Compound, Space group, Theory, Result
body-centered cubic tungsten, -, r2SCAN meta-GGA, unit cell volume 31.94 Å³; number of atoms in the cell 2; volume per atom 15.97 Å³
Y₂InGaO₆, "P6̄m2, #187", DFT (PBE), unit cell volume 136.1 Å³; number of atoms in the cell 10
FePdSb, "P4/nmm, #129", DFT (PBEsol), unit cell volume (Z = 2) 97.84 Å³
Sn₂₄Ge₇WTe₃₂, "R3m, #160", r2SCAN+rVV10, unit cell volume (hexagonal axes) 5940 Å³; number of atoms in the cell 192
Ge₄SiC₃, "P3m1, #156", PET-OMAD-S (machine-learned potential), unit cell volume 114.2 Å³; number of formula units Z 1; volume per atom 14.28 Å³
Sc2SnP, R-3m, r2SCAN meta-GGA, unit cell volume (hexagonal axes) 260.4 Å³; number of formula units Z 3
Ga₄Se₃S, "P3m1, #156", PBEsol+D3(BJ), unit cell volume 180.0 Å³; number of formula units Z 1
Li4SnSiS6, Cm, SevenNet-0+D3(BJ) (machine-learned potential), unit cell volume 481.8 Å³; number of formula units Z 2
GaB4N3P2, Imm2, PET-MAD-S 1.6 (machine-learned potential), unit cell volume (Z = 2) 188.7 Å³; volume per atom 9.436 Å³
(SCl2)(SF6)(Cl2)2, P1, r2SCAN+D4, unit cell volume (Z = 1) 299.2 Å³; volume per atom 21.37 Å³
W₂CO₂, "P6̄m2, #187", r2SCAN meta-GGA, unit cell volume 227.2 Å³; number of formula units Z 4
YScMg2B2, P-4m2, r2SCAN meta-GGA, unit cell volume 105.7 Å³; number of atoms in the cell 6